First-principles data

When the (001) BaSc$_{2}$(SeO$_{3}$)$_{4}$ surface (P$\bar{1}$) (terminated by half a layer of BaSc over 2 O, from the bulk band edges) is calculated with HSE, the VBM depth below vacuum is 6.49 eV.
We ran HSE on the (110) surface of Fe2TiO5 (Cmcm) (ending in 2 O over O, from the bulk band edges) and found that its VBM depth below vacuum is 7.15 eV.
When the (11$\bar{2}$0) In$_{4}$NP$_{3}$ surface (P3m1) (10.0 Å slab) is calculated with r²SCAN, the VBM depth below vacuum is 5.37 eV.
We ran HSE on the (10-1) surface of C13H11CdCl2NO5 (P21) (ending in H over H (out of HCl), CN, H (out of C2H), C2H2 (out of C2H3), 3 C, H, H (out of C2H3), 2 C (out of C2H), Cl (out of HCl) and Cl, from the bulk band edges) and found that its VBM depth below vacuum is 5.27 eV.
We ran r²SCAN on a (001) slab of ferberite (FeWO$_{4}$) (7.4 Å slab) and found that its VBM depth below vacuum is 5.62 eV.
When the (111) Ba$_{2}$InNbO$_{6}$ surface (Fm$\bar{3}$m) (terminated by half a layer of In over BaO$_{3}$, from the bulk band edges) is calculated with r²SCAN, the VBM depth below vacuum is 4.47 eV.
We ran r2SCAN+rVV10 on a two-dimensional structure of PtS$_{2}$ (Pbca) (3L) and found that its VBM depth below vacuum is 5.50 eV.
When the (11-20) surface of CrCdO6I (P312) (5.1 Å film) is calculated with r2SCAN+rVV10 (remark: not the ground state), the VBM depth below vacuum is 6.04 eV.
When the (100) BaSnGeO$_{5}$ surface (C2/c) (terminated by O over O and BaSnGeO, from the bulk band edges) is calculated with r²SCAN, the VBM depth below vacuum is 6.68 eV.
When a two-dimensional structure of ε-InSe (3L) is calculated with optB88-vdW, the VBM depth below vacuum is 5.74 eV.
When the (11$\bar{2}$0) wurtzite MgTe surface (terminated by MgTe over MgTe, from the bulk band edges) is calculated with HSE, the VBM depth below vacuum is 6.38 eV.
When the (100) CuC$_{2}$S$_{2}$O$_{6}$F$_{6}$ surface (P$\bar{1}$) (terminated by CS over OF, from the bulk band edges) is calculated with HSE, the VBM depth below vacuum is 8.34 eV.
We ran HSE on the (001) UO$_{2}$(IO$_{3}$)$_{2}$ surface (P2$_{1}$/c) (terminated by O over I, half a layer of O and O, from the bulk band edges) and found that its VBM depth below vacuum is 7.78 eV.
When the (010) BaZn(CN$_{2}$)$_{2}$ surface (Pbca) (terminated by N over Ba, from the bulk band edges) is calculated with HSE, the VBM depth below vacuum is 5.27 eV.
When the (001) Bi$_{2}$MgS$_{4}$ surface (C2/m) (terminated by S over Bi, from the bulk band edges) is calculated with r²SCAN, the VBM depth below vacuum is 5.47 eV.
We ran LDA on a two-dimensional structure of ordered Hf$_{0.8}$Zr$_{0.2}$S$_{2}$ (C2/m) (layer number N = 1) and found that its VBM depth below vacuum is 6.56 eV.
We ran r2SCAN+rVV10 on the (100) ordered CdSnAs$_{1.5}$P$_{0.5}$ surface (C2) (terminated by half a layer of As over CdSn, from the bulk band edges) and found that its VBM depth below vacuum is 5.08 eV.
We ran r²SCAN on the (123) surface of Ag2AlBO4 (I-4) (ending in O over Ag (out of AgO) and Ag, from the bulk band edges) and found that its VBM depth below vacuum is 5.25 eV.
When the (110) SeO$_{2}$ surface (P4$_{2}$/mbc) (terminated by half a layer of O over Se, from the bulk band edges) is calculated with r2SCAN+rVV10, the VBM depth below vacuum is 7.74 eV.
We ran r²SCAN on the (10$\bar{1}$0) La$_{5}$Si$_{3}$O$_{13}$ surface (P6$_{3}$/m) (terminated by 2 O over SiO, from the bulk band edges) and found that its VBM depth below vacuum is 3.83 eV.
We ran r2SCAN+D3(BJ)-ATM on the (11$\bar{2}$0) ordered Cd$_{0.25}$Zn$_{0.75}$Se$_{0.5}$Te$_{0.5}$ surface (P3m1) (8.4 Å slab) and found that its VBM depth below vacuum is 5.71 eV.
We ran r²SCAN on the (010) surface of BaTeF6 (Fdd2) (ending in F over F, from the bulk band edges) and found that its VBM depth below vacuum is 8.77 eV.
We ran r2SCAN+rVV10 on the (100) Ca$_{11}$InSb$_{9}$ surface (Iba2) (terminated by 2 Ca over Sb, from the bulk band edges) and found that its VBM depth below vacuum is 3.80 eV.
We ran HSE on the (10$\bar{1}$0) 8H-SiC surface (P6$_{3}$mc) (terminated by SiC (out of Si$_{3}$C$_{3}$) over Si$_{2}$C$_{2}$ (out of Si$_{3}$C$_{3}$) and Si$_{2}$C$_{2}$, from the bulk band edges) and found that its VBM depth below vacuum is 6.29 eV. When SiC (phase not stated) is measured, the surface ionisation energy is 6.5 eV (approximate value).